Computed values

compound & space group & system & theory & remark & result \\
\hline
tetragonal ZrO₂ (zirconium dioxide) & P4₂/nmc & interstitial Ar, at the allowed chemical potentials that minimize its formation energy & r²SCAN with HSE06 band edges & further charges may be stable & formation energy (charge +4, Fermi level at VBM) 0.11 eV; formation energy (charge +3, Fermi level at VBM) 2.22 eV; formation energy (charge +2, Fermi level at VBM) 3.29 eV; formation energy (charge +1, Fermi level at VBM) 6.20 eV; formation energy (charge 0, Fermi level at VBM) 7.51 eV; formation energy (charge -1, Fermi level at VBM) 12.67 eV \\
BaMg2Bi2 & P-3m1 & Mg on Ba's site, in the growth that favours it most & r²SCAN+rVV10 with HSE06 band edges & - & formation energy (charge 0, Fermi level at VBM) 0.49 eV \\
cubic SiAs₄Se₈ & F4̄3m & Si interstitial, at the allowed chemical potentials that minimize its formation energy & r²SCAN+rVV10 with HSE06 band edges & further charges may be stable & formation energy (charge +4, Fermi level at VBM) 0.42 eV; formation energy (charge +3, Fermi level at VBM) 0.90 eV; formation energy (charge +2, Fermi level at VBM) 1.25 eV; formation energy (charge +1, Fermi level at VBM) 2.27 eV; formation energy (charge 0, Fermi level at VBM) 3.30 eV \\
trigonal tellurium & P3₁21 & interstitial Cu, at the allowed chemical potentials that minimize its formation energy & r²SCAN+rVV10 with HSE06 band edges & - & formation energy (charge +1, Fermi level at VBM) 0.55 eV; formation energy (charge 0, Fermi level at VBM) 1.16 eV \\
GaVO4 & C2/m & Cl on O's site, site 4i at 0.14 0 1.0, in the growth that favours it most & r²SCAN with HSE06 band edges & further charges may be stable & formation energy (charge +1, Fermi level at VBM) -0.60 eV; formation energy (charge 0, Fermi level at VBM) 1.89 eV \\
WMoSe4 & Cmm2 & W on Mo's site, in the growth that favours it most & r²SCAN+rVV10 with HSE06 band edges & - & formation energy (charge 0, Fermi level at VBM) 0.04 eV \\
monoclinic Bi₂Ti₂O₇ (bismuth pyrotitanate) & C2/m & Pb incorporated on the Bi sublattice, at the allowed chemical potentials that minimize its formation energy & r²SCAN with HSE06 band edges & - & formation energy (charge +1, Fermi level at VBM) -0.10 eV; formation energy (charge -1, Fermi level at VBM) 1.98 eV \\
orthorhombic Bi₄NbO₈Br & Pbcn & Br monovacancy, at the allowed chemical potentials that minimize its formation energy & r²SCAN with HSE06 band edges & By its imaginary polar vibration the perfect crystal would distort at 0 K, and these numbers are for the undistorted form & formation energy (charge +1, Fermi level at VBM) -1.71 eV; formation energy (charge 0, Fermi level at VBM) 1.08 eV \\
antiperovskite Sr₃GeO & Pnma & As incorporated on the Ge sublattice, at the allowed chemical potentials that minimize its formation energy & r²SCAN+rVV10 with HSE06 band edges & further charges may be stable & formation energy (charge 0, Fermi level at VBM) 0.54 eV \\
cubic yttria & Ia3̄ & Er incorporated on the Y sublattice, 24d (0.28, 0, 0.25), at the defect's most favourable chemical potentials & r²SCAN with HSE06 band edges & further charges may be stable & formation energy (charge 0, Fermi level at VBM) 0.09 eV \\
CaF2 & Fm-3m & interstitial Cu, in the growth that favours it most & r²SCAN with HSE06 band edges & - & formation energy (charge +3, Fermi level at VBM) -5.08 eV; formation energy (charge +2, Fermi level at VBM) -4.87 eV; formation energy (charge +1, Fermi level at VBM) -1.87 eV; formation energy (charge 0, Fermi level at VBM) 5.49 eV; formation energy (charge -1, Fermi level at VBM) 12.99 eV \\
tetragonal TmOI (thulium oxyiodide) & P4/nmm & F incorporated on the O sublattice, at the allowed chemical potentials that minimize its formation energy & r²SCAN+rVV10 with HSE06 band edges & further charges may be stable & formation energy (charge +1, Fermi level at VBM) -2.94 eV; formation energy (charge -1, Fermi level at VBM) 5.65 eV \\
orthorhombic Li₃BS₃ (lithium orthothioborate) & Pnma & P incorporated on the S sublattice, 4c position, (x, y, z) = (0.3, 0.25, 0.16), growth chemical potentials minimizing the defect's E_form & r²SCAN with HSE06 band edges & - & formation energy (charge +3, Fermi level at VBM) 0.96 eV; formation energy (charge +2, Fermi level at VBM) 0.89 eV; formation energy (charge +1, Fermi level at VBM) 1.32 eV; formation energy (charge 0, Fermi level at VBM) 2.61 eV; formation energy (charge -1, Fermi level at VBM) 4.73 eV \\
Nb2Se9 & P-1 & interstitial H, in the growth that favours it most & r²SCAN+rVV10 with HSE06 band edges & - & formation energy (charge +1, Fermi level at VBM) 1.30 eV; formation energy (charge 0, Fermi level at VBM) 1.05 eV; formation energy (charge -1, Fermi level at VBM) 1.64 eV \\
monoclinic Na₂Ca₃B₅O₈(SO₄)₂(OH)₂Cl & C2/c & F incorporated on the O sublattice, 8f site at (0.15, 0.14, 0.27), most favorable growth conditions for the defect & r²SCAN with HSE06 band edges & - & formation energy (charge +1, Fermi level at VBM) -1.63 eV; formation energy (charge -1, Fermi level at VBM) 8.68 eV \\
tetragonal SrBiS₂F & P4/nmm & antisite S on the F sublattice, at the allowed chemical potentials that minimize its formation energy & r²SCAN+rVV10 with HSE06 band edges & By its imaginary polar vibration the perfect crystal would distort at 0 K, and these numbers are for the undistorted form & formation energy (charge +1, Fermi level at VBM) 1.69 eV; formation energy (charge -1, Fermi level at VBM) 3.95 eV \\